DFT results

DFT (r2SCAN) gives Na4OIBr (space group No. 107) an avg. Bader charge (Na) of 0.85 e, an avg. Bader charge (O) of -1.62 e, an avg. Bader charge (I) of -0.88 e and an avg. Bader charge (Br) of -0.91 e.